Computed values

formula & symmetry & system & functional & remark & result \\
\hline
LaAgF$_{4}$ (101) & P4/mmm & 13.2 Å film & r²SCAN & - & theoretical smallest direct gap 3.345 eV \\
BaCu$_{2}$Ga & P6$_{3}$/mmc & - & r²SCAN & - & ε′(633 nm) -6.1; Im(ε) at 633 nm 14 \\
RbLiSnCl$_{6}$ & P312 & -0.8% biaxial strain in the (0001) plane & HSE06 & - & minimum optical phonon frequency ω$_{min}$ at the Γ point (imaginary modes negative) 47.40 cm⁻¹ \\
YNbRu$_{2}$ & Fm$\bar{3}$m & - & r²SCAN & - & number of electrons in occupied 4d states per Y atom 2.2; centre of gravity of the occupied Y 4d states with respect to the Fermi energy -2.99 eV; number of electrons in occupied 4d states per Nb atom 3.9; centre of gravity of the occupied Nb 4d states with respect to the Fermi energy -2.86 eV; number of electrons in occupied 4d states per Ru atom 7.3; centre of gravity of the occupied Ru 4d states with respect to the Fermi energy -2.72 eV \\
CuPt-ordered InAs$_{0.5}$P$_{0.5}$ & R3m & Fe dopant on an In site (Fe$_{In}$), site 3a at 0 0 0.5 & r2SCAN+rVV10 with HSE06 band edges & - & zero-phonon line for hole capture in charge state -1 0.64 eV; structural relaxation energy after a defect of charge -1 captures a hole 0.07 eV; PL band maximum ħω_max for radiative capture of a VBM hole in charge state -1 0.57 eV; emission FWHM at 300 K for hole capture in charge state -1 0.15 eV \\
KAc(NH$_{2}$)$_{4}$ & C2/c & - & r²SCAN & - & cell volume per atom 13 Å³ per atom \\
SrSnF$_{6}$ (100) & Fm$\bar{3}$m & F termination above SrSnF$_{4}$, from the bulk band edges & HSE06 & - & E$_{vac}$ − E$_{VBM}$ 11.3 eV \\
Li3PSSe3 & Cm & - & HSE06 & - & minimum optical phonon frequency ω$_{min}$ at the Γ point (imaginary modes negative) 65.21 cm⁻¹ \\
NaC$_{2}$O$_{2}$ & P2$_{1}$/c & - & r²SCAN & - & first moment of the normalized sodium partial phonon density of states 178 cm⁻¹; first moment of the normalized carbon partial phonon density of states 915 cm⁻¹; first moment of the normalized oxygen partial phonon density of states 464 cm⁻¹ \\
Ta(110) on TiSi2(111) (C49 structure) & - & - & r2SCAN+rVV10 & - & film–substrate separation 1.53 Å \\
InSn$_{3}$Te$_{4}$ (001) & P4/mmm & - & r²SCAN & - & E$_{surf}$ 0.2 J m⁻² \\
ordered SrSe$_{0.2}$S$_{0.8}$ & C2/m & interstitial Se (Se$_{i}$) & DD-RSH-CAM & further charges may be stable & (0/2+) level relative to the valence band maximum 0.86 eV; (0/2+) level's depth below the conduction band minimum 3.21 eV; (2-/0) level relative to the valence band maximum 3.77 eV; (2-/0) level's depth below the conduction band minimum 0.30 eV \\